First-principles data

crystal  symmetry  method  maximum local magnetic moment [μ_B]  μ_0M_s [T]  lowest energy among non-FM spin configurations, referenced to FM [meV per magnetic atom]
Zn₇Mn₂O₉  P31m, #157  r2SCAN+U  3.98  0.00  -92